First-principles data

According to r2SCAN+U, Zr₁₅VO₃₂ in P1 has a bulk modulus B of 202 GPa.